DFT results

formula & space group & system & method & remark & result \\
\hline
Te2Tl2Zn & No. 72 & - & r2SCAN+rVV10 & - & shallow-donor binding energy in the hydrogenic effective-mass approximation 7.3 meV; effective Bohr radius of a hydrogenic donor 39.0 Å; static permittivity ε_s in the screened Coulomb potential of a point charge 25.0 \\
BaRbSe4Ta & No. 11 & - & r2SCAN+rVV10 & - & Ta–Se nearest-neighbor distance 2.39 Å; Ba–Se nearest-neighbor distance 3.29 Å; Rb–Se nearest-neighbor distance 3.48 Å \\
Ba4F4FeGa2S6 & No. 62 & - & r2SCAN shifted to the HSE06 gap & - & direct absorption onset at α = 1 μm⁻¹ 3.35 eV; calculated absorption threshold measured from the band-gap energy 0.00 eV; direct absorption onset at α = 10 μm⁻¹ 5.03 eV; coefficient of direct absorption for 589 nm light 0.00 per μm; maximum theoretical PV efficiency for a 0.5-micrometer-thick absorber (direct absorption only) 1.1 % \\
a-AlMgSiOx (Al:Mg:Si = 68:23:9) & - & - & r2SCAN+rVV10 & a learned potential made the glass & density ρ 3.066 g/cm3; elastic modulus (E) 136.535 GPa; avg. CN of cations 4.502; mean bond length ⟨d⟩ 1.841 Å; E_form -3.149 eV/atom \\
AuAl & Pnma & - & r2SCAN meta-GGA & - & maximum ρλ over the transport axes 18.6 ×10⁻¹⁶ Ω m² \\
Pb2Se6Te & No. 12 & - & DFT (PBEsol) & - & heat of formation -0.1 eV/atom \\
AuBaIn3 & No. 107 & neutral barium on the indium site (4-fold site), vs. pure elements, 25 atoms/cell & r2SCAN meta-GGA & - & formation enthalpy 0.6 eV \\
Cs2Li3I5 & C2/m & (010) surface, ending in Cs2Li3I5 over Cs2Li3I5, from the bulk band edges & HSE06 hybrid DFT & - & VBM depth below vacuum 6.2 eV \\